DFT results

Q: What does DFT-PBEsol give for KCd2 (Fd-3m)?
A: The total spin moment is 0.00 μB/formula unit.

Q: What does DFT-r2SCAN give for Li2PaNpS4 (P2/m)?
A: The total magnetic moment is 0.00 μB/formula unit.

Task: estimate the DFT-r2SCAN result for KHgSb (P63/mmc).
Answer: net moment 0.00 μB/formula unit

Task: estimate the DFT-r2SCAN result for KCuHfS3 (Cmcm).
Answer: net moment 0.00 μB per formula unit

Q: What does LAK give for FeBiO3 (Pm-3m) (remark: another spin order may be lower)?
A: The net magnetic moment per formula unit is 4.76 μB.

Q: What does DFT-r2SCAN give for Y2NbCo2 (Immm)?
A: The net magnetic moment per formula unit is 0.00 μB.

Q: What does r2SCAN+rVV10 give for RbMn4P3 (P4/mmm)?
A: The magnetic moment is 0.00 μB/formula unit.

Q: What does r2SCAN+rVV10 give for Ba2S3 (I4_1md)?
A: The net moment is 0.00 μB per formula unit.